Simulation summary

Formula  Space group  Case  expt.  Method  Remark  Result
C9H5AsS2  P21/c  -  -  r2SCAN+rVV10  -  hole mass along the b-axis 2.3 m₀; hole effective mass along [100] 3.3 m₀; hole effective mass perpendicular to the ab plane 7.5 m₀
Mg12CSe11  P1  close dopant pair  -  HSE06  doubtful  calculated widest gap in the density of states around E_F 1.768 eV
PdW2N3  P-6m2  -  -  a learned potential, on a structure that the potential relaxed and DFT didn't  -  V_MLIP (MLIP-relaxed geometry, not DFT-relaxed) 10.91 Å³ per atom; formation energy from a machine-learning potential on its own relaxed structure without DFT relaxation -0.281 eV atom⁻¹; ΔE_MLIP vs. competing phases (MLIP-relaxed, not DFT-relaxed) 39 meV atom⁻¹
Sc2Mg2Ag  I4/mmm  -  -  r2SCAN  -  RMS Fermi speed 0.47 ×10⁶ m/s; logarithmic average phonon frequency ω_log 9.2 meV; λ-weighted rms phonon frequency √⟨ω²⟩ 15 meV; electron-phonon coupling constant λ times mean square phonon energy 90 meV²; phonon energy at which the cumulative electron-phonon coupling λ(ω) reaches half its total 7.0 meV; maximum phonon energy 32 meV
ilmenite zinc tin trioxide  -  mobile holes (h⁺)  -  HSE06 + SOC  -  thermopower at 600 K for a doping level of 1e+18 cm⁻³ 872 μV K⁻¹; thermopower at 600 K for a doping level of 1e+19 cm⁻³ 674 μV K⁻¹; thermopower at 600 K for a doping level of 1e+20 cm⁻³ 476 μV K⁻¹; thermopower at 600 K for a doping level of 1e+21 cm⁻³ 279 μV K⁻¹
Zr3Ta2C5  R-3m  neutral C vacancy (VC), Wyckoff position 6c at (0, 0, 0.3), C-rich limit  -  r2SCAN  -  ΔE_f without atomic relaxation 1.62 eV; change in net magnetisation 0.0 μ_B
V2Co3Al  P4/mmm  -  -  AM05  -  total magnetic moment per atom 0.63 Bohr magnetons per atom
CrCl2 (chromous chloride)  Pnnm  -  ordered moment = 3.86 μB (distorted rutile, for Cr)  LAK  -  spin moment of chromium 3.44 μ_B
Na2OsO4  P-62m  -  -  r2SCAN  -  mean Bader effective charge Q_B of Na 0.89 e; mean Bader effective charge Q_B of Os 2.49 e; mean Bader effective charge Q_B of O -1.07 e
delta-Al3Ni2  P-3m1  -  -  PBEsol+DMFT  -  maximum dynamically screened moment of a d shell in the paramagnetic state 0.023 μ_B; instantaneous d-shell moment (maximum over sites) 0.938 μ_B; mass enhancement m*/m 1.101
NaFeSe2  I-4m2  -  -  LDA  not the ground state  density of states N(E) averaged over approximately E_F ± 0.2 eV 0.838 states/eV per atom; average v_F 2.908 10⁵ m/s; maximum local spin moment 0.000 μ_B
Li2AuAs  P63/mmc  -  -  PBEsol  -  density of states N(E) averaged over approximately E_F ± 0.2 eV 0.071 states/eV per atom; G_Hill 26.45 GPa; E_Hill 68.91 GPa; c11 138.1 GPa; c12 84.68 GPa; c13 11.94 GPa